According to r²SCAN, Ti4CuAu (No. 123) has an interband ε2 (3 eV) of 12 and an interband ε2 (5 eV) of 7.1.
According to DFT-LDA, a neutral Au interstitial in Ti3AuC (Pm-3m) (40-atom cell) has a density of states within about 0.4 eV of the Fermi level of 0.788 states/eV per atom.
According to r²SCAN, PtAu2Sn2Ge2 (C2/m) has a colour CIELAB (L*) of 85, a colour CIELAB (a*) of 1, a colour CIELAB (b*) of 4 and a colour CIELAB (C*) of 4.
According to r2SCAN+rVV10, HfTe2(0001) (No. 164) has a work function of 4.9 eV.
At the r²SCAN level, Cd2SiAs4 (No. 62) shows an electron density of states mass of 1.1 m_e, an effective density of conduction states at 300 K of 2.8e+19 per cm³, a distance to the next conduction band of 0.00 eV, a hole mass of 0.39 m_e, a hole density of states mass of 0.46 m_e and an effective density of valence states at 300 K of 7.8e+18 per cm³.
According to r2SCAN+rVV10, HgGeSe(100) (No. 11) (outermost layer Hg, subsurface Se) has an outer atoms move out from slab middle (Hg) of 0.57 Å.
At the r2SCAN+rVV10 level, CsK2Te2 (No. 11) shows a nearest neighbours (Te–Te) of 3.04 Å, a nearest neighbours (K–Te) of 3.32 Å and a nearest neighbours (Cs–Te) of 3.78 Å.
At the r²SCAN level, ScPtGaSi (No. 36) shows a field gradient Vzz (Sc) of 2.01 ×10²¹ V/m², a field gradient's asymmetry (Sc) of 0.98, a quadrupole coupling size (Sc) of 10.7 MHz, a highest NQR line (Sc) of 2.06 MHz, a field gradient Vzz (Ga) of 2.56 ×10²¹ V/m² and a field gradient's asymmetry (Ga) of 0.53.